{"compound": "monoclinic BBiO₄Sr", "space_group": "C2/m", "method": "r2SCAN+SOC", "spin splitting of the valence band [meV]": 0.00, "valence-band spin-splitting constant [eV Å]": 0.00, "spin splitting of the conduction band [meV]": 0.00, "SOC-induced spin-splitting parameter α (conduction band) [eV Å]": 0.00}
{"compound": "monoclinic BeCl₄GaK", "space_group": "P2₁/m", "method": "r2SCAN+rVV10", "electron effective mass for density of states calculations [mₑ]": 1.7, "conduction band effective density of states Nc at room temperature [cm^-3]": 5.7e+19, "ΔE to next CB [eV]": 0.17, "effective mass (holes) [mₑ]": 2.2, "density of states effective mass of holes [mₑ]": 5.5, "NV (300 K) [cm^-3]": 3.3e+20}
{"compound": "benitoite-type BaO₉Si₃Sn", "system": "chromium dopant on a tin site (Cr_Sn)", "method": "r2SCAN with HSE06 band edges", "zero-phonon energy for electron capture at a centre of charge 0 [eV]": 3.18, "E_rel (e⁻ capture at q = 0) [eV]": 0.99, "average vibrational quantum for electron capture by a centre of charge 0 [meV]": 99, "lower limit of the Huang-Rhys parameter for electron capture at q = 0": 9.9, "classical barrier for electron capture by multiphonon emission at a center of charge 0 [eV]": 1.22, "luminescence band maximum for radiative capture of an electron by the defect with charge 0 [eV]": 2.19}
{"compound": "cubic Cs₂O₁₂PbW₃", "space_group": "P2₁3", "method": "r2SCAN meta-GGA", "shear modulus of elasticity [GPa]": 56, "modulus of elasticity in tension [GPa]": 141}
{"compound": "monoclinic Ag₃F₇Ni", "space_group": "C2/m", "method": "r2SCAN+U", "cell volume per atom [Å3/atom]": 13}
{"compound": "orthorhombic SrPbO3", "space_group": "Pnma", "method": "r2SCAN meta-GGA", "position of the strongest infrared absorption band [cm⁻¹]": 318, "intensity of the strongest infrared line [km/mol]": 539, "IR intensity summed over all modes [km/mol]": 3898, "highest infrared-active longitudinal optical mode frequency [cm⁻¹]": 594}
{"compound": "hexagonal Al₅Ba₂SnSr₃", "space_group": "P-6m2", "method": "r2SCAN meta-GGA", "colour parameter L*": 78, "colour parameter a*": -3, "color parameter b*": 6, "C* (CIELAB color)": 7}
{"compound": "monoclinic GeNaO₅Ta", "space_group": "C2/c", "method": "r2SCAN meta-GGA", "electronic contribution to the dielectric constant": 3.70, "ionic dielectric constant": 33.9, "refractive index n": 1.92, "optical anisotropy Δn": 0.150, "below-bandgap Fresnel reflectance": 0.100, "electronic dipole polarizability [Å³ per formula unit]": 11.6}
{"compound": "orthorhombic LaScO₃(100) on an orthorhombic LaRhO₃(001) substrate", "method": "r2SCAN+rVV10", "separation work [J/m^2]": 3.08, "shortest interatomic distance across the interface [Å]": 2.03, "interface dipole Δ [eV]": -0.101}
{"compound": "tetragonal Ga₂O₆Sr₃", "space_group": "I4/mmm", "system": "holes in the valence band", "method": "HSE06+SOC", "maximum S²σ/τ at room temperature for abs(S) ≥ 100 μV/K [×10¹⁰ W/(m K² s)]": 6.0}
{"compound": "tetragonal PuSbSe", "space_group": "P4/nmm", "method": "HSE06 hybrid DFT", "calculated energy band gap [eV]": 0.0}
{"compound": "Ba2Ta6O15(TeO3)2", "space_group": "C2/m", "method": "r2SCAN meta-GGA", "barium 5p occupation number per atom": 5.9, "occupied Ba 5p band centre relative to the VBM [eV]": -10.47, "tantalum 5d occupation number per atom": 2.3, "occupied Ta 5d band centre relative to the VBM [eV]": -3.70, "tellurium 5s occupation number per atom": 1.3, "occupied Te 5s band centre relative to the VBM [eV]": -7.82}
{"compound": "CaRhIn", "space_group": "Pnma", "method": "r2SCAN meta-GGA", "colour parameter L*": 81, "colour parameter a*": 0.00, "color parameter b*": 4, "C* (CIELAB color)": 4}
{"compound": "bilayer with WTeS on top of Mo₀.₅W₀.₅Te₂", "method": "r2SCAN+rVV10 with HSE06 band edges", "remark": "this method failed a lab check: barrier for holes", "valence band offset of Mo₀.₅W₀.₅Te₂ with respect to WTeS [eV]": 1.03}
{"compound": "tetragonal FeMnNbTi", "space_group": "P4mm", "method": "r2SCAN meta-GGA", "interband ε2 at 0.5 eV": 48, "interband ε2 at 0.75 eV": 43, "interband ε2 at 1 eV": 38, "interband ε2 at 1.25 eV": 35, "interband ε2 at 1.5 eV": 33, "interband ε2 at 2 eV": 38}
{"compound": "cubic Hf₂Ir", "space_group": "Fd-3m", "system": "193Ir Mössbauer parameters", "method": "r2SCAN meta-GGA", "Ir Mössbauer isomer shift with respect to iridium metal [mm/s]": 1.92}
{"compound": "CaO2", "space_group": "I4/mmm", "method": "r2SCAN meta-GGA", "cell volume per atom [Å3/atom]": 12}
{"compound": "monoclinic Ba₄Br₄Si", "space_group": "C2/m", "method": "PET-MAD-S 1.6 (machine-learned potential)", "formation energy per atom [eV/atom]": -2.0}
{"compound": "tetragonal Al₂CuFeRh₄", "space_group": "P4/mmm", "method": "r2SCAN meta-GGA", "interband ε2 at 0.5 eV": 21, "interband ε2 at 0.75 eV": 19, "interband ε2 at 1 eV": 23, "interband ε2 at 1.25 eV": 27, "interband ε2 at 1.5 eV": 30, "interband ε2 at 2 eV": 26}
{"compound": "cubic FrO₆Os₂", "space_group": "Fd-3m", "method": "r2SCAN meta-GGA", "Fr phonon band center [cm⁻¹]": 47, "Os phonon band center [cm⁻¹]": 188, "O phonon band center [cm⁻¹]": 422}
{"compound": "CaPdTe", "space_group": "P63/mmc", "system": "electrons", "method": "HSE06+SOC", "thermopower S with 1e+18 carriers/cm³ at 600 K [μV/K]": -116, "thermopower S with 1e+19 carriers/cm³ at 600 K [μV/K]": -164, "thermopower S with 1e+20 carriers/cm³ at 600 K [μV/K]": -142, "thermopower S with 1e+21 carriers/cm³ at 600 K [μV/K]": -147}
{"compound": "orthorhombic Be₂O₃Zn", "space_group": "Cmc2₁", "method": "HSE06 hybrid DFT", "cell volume per atom [Å3/atom]": 8}
{"compound": "monoclinic Cu₂NiO₂", "space_group": "C2/c", "method": "r2SCAN+U", "remark": "not an altermagnet", "maximum spin polarization of the current over all directions [%]": 0.00, "max. AM spin splitting [eV]": 0.00, "avg. altermagnetic splitting ΔE_avg [eV]": 0.000}
{"compound": "trigonal Cl₆InPbY", "space_group": "P312", "method": "SevenNet-0 (machine-learned potential)", "single-crystal elastic constant C44 [GPa]": 5.72, "Poisson's ratio (Voigt–Reuss–Hill average)": 0.376, "vL (polycrystal) [km/s]": 2.621, "vt (polycrystal) [km/s]": 1.167, "elastic Debye temperature θD [K]": 120.1}